First-principles data

PBEsol predicts that Ru₂FeCrNb₂ (C2/m) has an average distance from Fe to its 12 nearest neighbors of 2.674 Å and an average distance from Ru to its 12 nearest neighbors of 2.676 Å.